Calculated properties

crystal & space group & system & theory & defect formation energy of the 0 charge state for EF at the valence band edge [eV] & defect formation energy of the -1 charge state for EF at the valence band edge [eV] \\
\hline
2H-CSi & P6_3mc, No. 186 & aluminum-on-silicon substitution (Al_Si), in the growth environment that most promotes this defect & r2SCAN with HSE06 band edges & 1.87 & 2.03 \\